DFT results

Formula, Symmetry, Theory, Result
Nb₂V₄C₃P₃, C2/c, r2SCAN, interband ε2 (3 eV) 15; interband ε2 (5 eV) 12
La₂MgAl₂, Cmmm, r2SCAN, interband ε2 (3 eV) 11; interband ε2 (5 eV) 7.0
half-Heusler ZrNiSb, -, r2SCAN, interband ε2 (0.5 eV) 11; interband ε2 (0.75 eV) 4.8; interband ε2 (1 eV) 4.3; interband ε2 (1.25 eV) 4.9; interband ε2 (1.5 eV) 4.2; interband ε2 (2 eV) 5.3
Zn₂In₂F₇, C2/m, r2SCAN, interband ε2 (0.5 eV) 0.00; interband ε2 (0.75 eV) 0.00; interband ε2 (1 eV) 0.00; interband ε2 (1.25 eV) 0.00; interband ε2 (1.5 eV) 0.00; interband ε2 (2 eV) 0.27
Mg₄Ag₃Au, R3̄m, r2SCAN, interband ε2 (3 eV) 3.4; interband ε2 (5 eV) 3.0
Sc3MgRh2, P4/mmm, r2SCAN, interband ε2 (0.5 eV) 84; interband ε2 (0.75 eV) 44; interband ε2 (1 eV) 25; interband ε2 (1.25 eV) 19; interband ε2 (1.5 eV) 17; interband ε2 (2 eV) 12
Sr2Mg15Ag2, R-3m, r2SCAN, interband ε2 (0.5 eV) 114; interband ε2 (0.75 eV) 69; interband ε2 (1 eV) 38; interband ε2 (1.25 eV) 28; interband ε2 (1.5 eV) 28; interband ε2 (2 eV) 14
CuAmSe₂, P3m1, r2SCAN, interband ε2 (0.5 eV) 8.4; interband ε2 (0.75 eV) 7.0; interband ε2 (1 eV) 3.6; interband ε2 (1.25 eV) 7.3; interband ε2 (1.5 eV) 4.8; interband ε2 (2 eV) 3.6
La₂Cu₃AgGe₄, P4̄m2, r2SCAN, interband ε2 (3 eV) 13; interband ε2 (5 eV) 7.2
Ca₂Zn₁₆Al, R3m, r2SCAN, interband ε2 (0.5 eV) 153; interband ε2 (0.75 eV) 79; interband ε2 (1 eV) 43; interband ε2 (1.25 eV) 34; interband ε2 (1.5 eV) 35; interband ε2 (2 eV) 36
Y₅Ir₂Sb, I4/mcm, r2SCAN, interband ε2 (0.5 eV) 52; interband ε2 (0.75 eV) 43; interband ε2 (1 eV) 28; interband ε2 (1.25 eV) 23; interband ε2 (1.5 eV) 21; interband ε2 (2 eV) 16
Ir₆Zn₅Ga, Immm, r2SCAN, interband ε2 (0.5 eV) 37; interband ε2 (0.75 eV) 18; interband ε2 (1 eV) 9.0; interband ε2 (1.25 eV) 4.6; interband ε2 (1.5 eV) 3.6; interband ε2 (2 eV) 6.1
CaLaRh₄In₂, P6̄m2, r2SCAN, interband ε2 (3 eV) 12; interband ε2 (5 eV) 6.0
Zr₆CuC₄, Cmcm, r2SCAN, interband ε2 (0.5 eV) 58; interband ε2 (0.75 eV) 40; interband ε2 (1 eV) 30; interband ε2 (1.25 eV) 25; interband ε2 (1.5 eV) 14; interband ε2 (2 eV) 13
BaAg₂Sn₂, P4/nmm, r2SCAN, interband ε2 (0.5 eV) 43; interband ε2 (0.75 eV) 26; interband ε2 (1 eV) 29; interband ε2 (1.25 eV) 17; interband ε2 (1.5 eV) 12; interband ε2 (2 eV) 7.4
Au₇Zn₂Ga₂, Imm2, r2SCAN, interband ε2 (0.5 eV) 162; interband ε2 (0.75 eV) 58; interband ε2 (1 eV) 35; interband ε2 (1.25 eV) 26; interband ε2 (1.5 eV) 21; interband ε2 (2 eV) 14